Crystal & Space group & System & Theory & Remark & Result \\
\hline
tetragonal Ba$_{2}$In$_{7}$Si & P$\bar{4}$m2, tetragonal & - & r²SCAN & - & ρ × λ (worst axis) 124 ×10⁻¹⁶ Ω m² \\
rhombohedral La$_{5}$BiSb$_{4}$ & R$\bar{3}$m, rhombohedral & - & r²SCAN+rVV10 & - & mean energy of the filled bismuth 6p states measured from the Fermi level -1.51 eV; Sb 5s orbital occupancy per atom 1.5; mean energy of the filled antimony 5s states measured from the Fermi level -8.48 eV; Sb 5p orbital occupancy per atom 3.8; mean energy of the filled antimony 5p states measured from the Fermi level -1.67 eV \\
tetragonal ZrRuPtIn & I$\bar{4}$m2, tetragonal & - & r²SCAN & - & zirconium 4d density of states at the Fermi energy per eV per zirconium atom 0.29; ruthenium 4d density of states at the Fermi energy per eV per ruthenium atom 0.31; platinum 5d density of states at the Fermi energy per eV per platinum atom 0.12; indium 5s density of states at the Fermi energy per eV per indium atom 0.019; indium 5p density of states at the Fermi energy per eV per indium atom 0.18 \\
monoclinic Sc$_{6}$S$_{5}$ & C2/m, monoclinic & - & r²SCAN & −3.43 eV on another face & ΔE$_{ad}$(OH) − ΔE$_{ad}$(OOH) from DFT with r²SCAN -3.804 eV \\
NaMgMoF6 & P-31c & - & r²SCAN+U & - & Mo 4d orbital occupancy per atom 3.8; occupied Mo 4d band centre relative to the VBM -2.29 eV; F 2p orbital occupancy per atom 5.7; occupied F 2p band centre relative to the VBM -4.16 eV \\
orthorhombic TaVW$_{6}$ & Cmmm, orthorhombic & - & r²SCAN & - & density of states at the Fermi level with spin-orbit coupling 0.33 per eV per atom; atomisation energy per atom including spin-orbit effects 7.29 eV atom⁻¹ \\
Ca2GaSi2 & C2/m & - & r²SCAN & - & average interband ε₂ between 800 and 2500 nm 18 \\
hexagonal BaNb$_{4}$O$_{11}$ & P6$_{3}$22, hexagonal & free carriers (electrons) & HSE06 with spin–orbit coupling & - & Seebeck coefficient (1e+18 cm⁻³ doping, 900 K) -794 μV/K; Seebeck coefficient (1e+19 cm⁻³ doping, 900 K) -595 μV/K; Seebeck coefficient (1e+20 cm⁻³ doping, 900 K) -397 μV/K; Seebeck coefficient (1e+21 cm⁻³ doping, 900 K) -203 μV/K \\
tetragonal ScHf$_{3}$Cu$_{2}$ & P4mm, tetragonal & - & r²SCAN & - & absorptive part of the interband relative permittivity at 0.5 eV 50; absorptive part of the interband relative permittivity at 0.75 eV 37; absorptive part of the interband relative permittivity at 1 eV 38; absorptive part of the interband relative permittivity at 1.25 eV 35; absorptive part of the interband relative permittivity at 1.5 eV 26; absorptive part of the interband relative permittivity at 2 eV 19 \\
triclinic vanadium sesquisulfide & P$\bar{1}$, triclinic & - & r²SCAN & - & V 3d orbital occupancy per atom 3.7; mean energy of the filled vanadium 3d states measured from the Fermi level -2.17 eV; S 3p orbital occupancy per atom 4.6; mean energy of the filled sulfur 3p states measured from the Fermi level -3.64 eV \\
LiAlGe & F-43m & - & r²SCAN & - & shear modulus G 59 GPa; elastic modulus (E) 134 GPa \\
Tl2(HF2)F & Immm & - & r²SCAN+rVV10 & - & volume per atom 18 A^3/atom \\